{"formula": "ordered In0.5Ga0.5Se", "sg": "P3m1", "xc": "r²SCAN+D3(BJ)", "unit cell volume [Å³]": 215.6, "number of atoms in the cell": 8, "volume per atom [Å³]": 26.94}
{"formula": "FeRhAs6", "sg": "C2/m", "xc": "r2SCAN", "unit cell volume [Å³]": 593.0, "number of formula units Z": 4}
{"formula": "Cd4SSe2Te", "sg": "P3m1", "xc": "PET-OMat-S (machine-learned potential)", "unit cell volume (8 atoms) [Å³]": 243.7, "volume per atom [Å³]": 30.46}
{"formula": "ordered CaSe0.5Te0.5", "sg": "P4/mmm", "xc": "LAK", "unit cell volume [Å³]": 121.7, "number of atoms in the cell": 4, "volume per atom [Å³]": 30.42}
{"formula": "ZrPdSb", "sg": "Pnma", "xc": "r2SCAN", "unit cell volume [Å³]": 236.5, "number of formula units Z": 4}
{"formula": "GeBi2Te4", "sg": "R-3m", "xc": "GFN1-xTB (tight binding)", "unit cell volume (hexagonal axes) [Å³]": 590.7, "number of atoms in the cell": 21}
{"formula": "Pa3Ru9B2", "sg": "P-3m1", "xc": "r2SCAN", "unit cell volume [Å³]": 209.2, "number of atoms in the cell": 14}
{"formula": "Tl2LiGaF6", "sg": "Fm-3m", "xc": "HSE06", "unit cell volume (Z = 4) [Å³]": 572.8}
{"formula": "calcium scandate", "sg": "Fd-3m", "xc": "r2SCAN", "unit cell volume [Å³]": 745.6, "number of formula units Z": 8}
{"formula": "ZnBeO2", "sg": "Pna21", "xc": "r2SCAN", "unit cell volume [Å³]": 144.0, "number of formula units Z": 4, "volume per atom [Å³]": 9.000}
{"formula": "TaW3", "sg": "P2/m", "xc": "EAM (force field)", "unit cell volume [Å³]": 65.17, "number of formula units Z": 1}
{"formula": "rhombohedral germanium telluride", "xc": "optB88-vdW", "unit cell volume (hexagonal axes) [Å³]": 178.1, "number of atoms in the cell": 6}
{"formula": "ordered Zn0.2Cd0.8S0.4Se0.6", "sg": "R3m", "xc": "PET-OMAD-S (machine-learned potential)", "unit cell volume (hexagonal axes) [Å³]": 767.4, "number of atoms in the cell": 30, "volume per atom [Å³]": 25.58}
{"formula": "TaWMo3N5", "sg": "P3m1", "xc": "PBEsol", "unit cell volume [Å³]": 100.8, "number of formula units Z": 1, "volume per atom [Å³]": 10.08}
{"formula": "Cu3Ag3O2", "sg": "P1", "xc": "r2SCAN", "unit cell volume (Z = 1) [Å³]": 104.0}
{"formula": "MgGeZn2SO3", "sg": "Pmm2", "xc": "HSE06", "unit cell volume (8 atoms) [Å³]": 133.5}
{"formula": "Si3S7", "sg": "P-3m1", "xc": "r²SCAN+rVV10", "unit cell volume (Z = 2) [Å³]": 586.4}
{"formula": "Na3Mg2NpSe6", "sg": "C2/m", "xc": "r2SCAN", "unit cell volume [Å³]": 569.0, "number of atoms in the cell": 24}
{"formula": "Mo3VSe4Te4", "sg": "Pm", "xc": "rev-vdW-DF2", "unit cell volume [Å³]": 274.9, "number of atoms in the cell": 12, "volume per atom [Å³]": 22.91}
{"formula": "SbAlN2", "sg": "Cm", "xc": "PET-OMAD-S (machine-learned potential)", "unit cell volume (24 atoms) [Å³]": 360.1, "volume per atom [Å³]": 15.00}
{"formula": "Y5N4", "sg": "R-3m", "xc": "r²SCAN+D3(BJ)", "unit cell volume (hexagonal axes, Z = 3) [Å³]": 447.1, "volume per atom [Å³]": 16.56}
{"formula": "In2Ga3As4Sb", "sg": "I-4m2", "xc": "SCAN+rVV10", "unit cell volume [Å³]": 515.8, "number of formula units Z": 2}
{"formula": "BaIrSiO6", "sg": "P312", "xc": "PET-OMat-S (machine-learned potential)", "unit cell volume (9 atoms) [Å³]": 129.3}
{"formula": "LiV4O5", "sg": "P-1", "xc": "r²SCAN+U", "unit cell volume (Z = 1) [Å³]": 95.40}